First-principles data

According to r2SCAN meta-GGA, Hg2Be3Se3Te2 (Cm) has a volume of the unit cell (20 atoms) of 474.3 Å³.
According to PBEsol0, NaCuHgHfSSe3 (P1, no. 1) has a volume of the unit cell of 205.8 Å³ and a number of formula units Z of 1.
According to SCAN, CsLaP4O12 (P21, no. 4) has a volume of the unit cell of 588.2 Å³, a number of atoms in the cell of 36 and a volume per atom of 16.34 Å³.
At the PET-OMat-S (machine-learned potential) level, YSc2AlN4 (Fmmm) shows a volume of the unit cell (Z = 8) of 752.7 Å³ and a volume per atom of 11.76 Å³.
At the revPBE level, A15 Nb3Au shows a volume of the unit cell of 145.4 Å³, a number of formula units Z of 2 and a volume per atom of 18.17 Å³.
At the r2SCAN meta-GGA level, Cr2Co (Fd-3m, no. 227) shows a volume of the unit cell (24 atoms) of 267.2 Å³ and a volume per atom of 11.13 Å³.
According to GGA-PBEsol, cubic perovskite YAlO3 (Pm-3m) has a volume of the unit cell of 49.96 Å³, a number of formula units Z of 1 and a volume per atom of 9.992 Å³.
At the r2SCAN meta-GGA level, Ca3Au3SnP2 (P-62m, no. 189) shows a volume of the unit cell (9 atoms) of 188.8 Å³.
At the r2SCAN+D3(BJ)-ATM level, NbWPtCu (Pmm2, no. 25) shows a volume of the unit cell of 59.81 Å³ and a number of formula units Z of 1.
At the r2SCAN meta-GGA level, Nb2B (P-3m1, no. 164) shows a volume of the unit cell (Z = 1) of 44.15 Å³.
At the r2SCAN+rVV10 level, Ba2P2S6 (P21/c, no. 14) shows a volume of the unit cell (20 atoms) of 510.2 Å³.
According to r2SCAN meta-GGA, CaZn2O3 (Immm, no. 71) has a volume of the unit cell (12 atoms) of 138.7 Å³.